First-principles data

CuMn₂Ge (P4/mmm, No. 123) / MACE-MPA-0 (machine-learned potential) / unit-cell volume: 51.79 Å³ / number of formula units Z: 1
Ba₂BO₃Cl (P3̄m1, No. 164) / r²SCAN / unit-cell volume: 280.6 Å³ / number of formula units Z: 2 / volume per atom: 20.04 Å³